Simulation summary

- Pt5IrWMo (Amm2, No. 38), 1 + 1 superlattice: TASK DOS within ~0.4 eV of E_F 0.685 states/eV per atom
- C10H6Br2AuI4N2 (P-1, No. 2): TASK (remark: doubtful: a missing or small moment may come from starting with too little spin, or none) DOS within ~0.4 eV of E_F 0.113 states/eV per atom
- CuPt3CaB (P6/mmm, No. 191): DFT (PBEsol) DOS within ~0.4 eV of E_F 0.267 states/eV per atom
- Pt7ScCa2P3 (I-4m2, No. 119), V_P^{×} center (4-fold site), 26-atom cell: optB86b-vdW DOS within ~0.4 eV of E_F 0.404 states/eV per atom
- NbSi4C5 (I-4m2, No. 119), B_C center (site 2 of 3), 1 in 25: vdW-DF2 DOS within ~0.4 eV of E_F 0.280 states/eV per atom
- InNi4Zr (F-43m, No. 216): r2SCAN meta-GGA DOS within ~0.4 eV of E_F 0.799 states/eV per atom
- ordered Cu2CdSiTe3.5Se0.5 (P1, No. 1): DFT (PBEsol) DOS within ~0.4 eV of E_F 0.248 states/eV per atom, mixing energy relative to Cu2CdSiTe4 and Cu2CdSiSe4 in the Aem2 structure 6.494 meV atom⁻¹
- RhTa8 (I4/mmm, No. 139): r2SCAN-L DOS within ~0.4 eV of E_F 0.928 states/eV per atom
- W4VTa (P4/mmm, No. 123): LAK DOS within ~0.4 eV of E_F 0.503 states/eV per atom
- PtSbSe (P213, No. 198): HSEsol DOS within ~0.4 eV of E_F 0.333 states/eV per atom
- Heusler Co2MnGa (Fm-3m), Ru substituting for Mn, 1 in 8: r2SCAN meta-GGA DOS within ~0.4 eV of E_F 0.714 states/eV per atom, DOS spin polarization near E_F 3.35 %, net spin magnetic moment per cell 35.68 μB, largest atomic spin magnetic moment 3.066 μB
- ordered Cd0.75Hg0.25SbAs0.5P0.5 (Cm, No. 8): DFT (PBEsol) DOS within ~0.4 eV of E_F 0.377 states/eV per atom, Hill-averaged shear modulus G_H 15.30 GPa, Hill-averaged Young's modulus 41.01 GPa, highest Γ-point phonon frequency of the simulation cell 234.8 cm⁻¹, mixing energy relative to Cd3HgSb4As4 and Cd3HgSb4P4 in the R3m structure 3.858 meV atom⁻¹, ν_H 0.340
- ZrY2N3 (C2/m, No. 12): optB88-vdW DOS within ~0.4 eV of E_F 0.201 states/eV per atom
- AlLaCa2N (P4/mmm, No. 123), V_Al^{×} center, 30-atom cell: DFT (PBEsol) DOS within ~0.4 eV of E_F 0.636 states/eV per atom
- ordered W0.375Mo0.625 (P4mm, No. 99), H_i^{×} center, 32-atom cell: r2SCAN+SOC DOS within ~0.4 eV of E_F 0.557 states/eV per atom
- Ti3Hf4CN6 (R3m, No. 160): DFT (PBEsol) DOS within ~0.4 eV of E_F 0.337 states/eV per atom